First-principles data

Calculations on ZrWFe$_{4}$ (space group #216) with r²SCAN yield a states at Fermi level with spin-orbit coupling of 0.89 per eV per atom and a cohesive energy with spin-orbit coupling of 5.21 eV/atom.
With r²SCAN, we obtain for Ta6Nb5Pt (space group Immm) a states at Fermi level with spin-orbit coupling of 0.89 per eV per atom and a cohesive energy with spin-orbit coupling of 7.00 eV/atom.
Calculations on Pt$_{3}$B$_{2}$ (space group #167) with r²SCAN yield a states at Fermi level with spin-orbit coupling of 0.13 per eV per atom and a cohesive energy with spin-orbit coupling of 5.78 eV/atom.
Calculations on La$_{3}$Pd$_{4}$Sn$_{6}$ (space group #62) with r²SCAN yield a states at Fermi level with spin-orbit coupling of 0.41 per eV per atom.
With r²SCAN, we obtain for Zr$_{4}$TiSiSb$_{2}$ (space group #140) a states at Fermi level with spin-orbit coupling of 0.68 per eV per atom.
With r2SCAN+rVV10, we obtain for Cs$_{2}$YbInI$_{6}$ (space group #225) a states at Fermi level with spin-orbit coupling of 0.78 per eV per atom.
Calculations on RuPt7 (space group Fm-3m) with r²SCAN yield a states at Fermi level with spin-orbit coupling of 1.43 per eV per atom and a cohesive energy with spin-orbit coupling of 5.24 eV/atom.
With r²SCAN, we obtain for Pt7Ag (space group Fm-3m) a states at Fermi level with spin-orbit coupling of 1.31 per eV per atom.
Calculations on CeIrH3 (space group Cmcm) with r²SCAN yield a states at Fermi level with spin-orbit coupling of 0.22 per eV per atom.
With r2SCAN+rVV10, we obtain for PtBi$_{5}$ (space group #8) a states at Fermi level with spin-orbit coupling of 0.35 per eV per atom.
Calculations on Pt$_{2}$CoGe (space group #69) with r²SCAN yield a states at Fermi level with spin-orbit coupling of 0.23 per eV per atom.
Calculations on PuAl$_{2}$Si$_{2}$ (space group #74) with r²SCAN yield a states at Fermi level with spin-orbit coupling of 0.55 per eV per atom.
With r²SCAN, we obtain for Hf$_{3}$Zr$_{3}$Pt$_{4}$ (space group #6) a states at Fermi level with spin-orbit coupling of 0.93 per eV per atom and a cohesive energy with spin-orbit coupling of 6.44 eV/atom.
With r²SCAN, we obtain for Y$_{3}$RuPt$_{2}$ (space group #65) a states at Fermi level with spin-orbit coupling of 0.47 per eV per atom and a cohesive energy with spin-orbit coupling of 5.73 eV/atom.
Calculations on As$_{2}$TeI (space group #166) with r2SCAN+rVV10 yield a states at Fermi level with spin-orbit coupling of 0.02 per eV per atom.
Calculations on ZrNiPtZn (space group I-4m2) with r²SCAN yield a states at Fermi level with spin-orbit coupling of 0.36 per eV per atom and a cohesive energy with spin-orbit coupling of 4.85 eV/atom.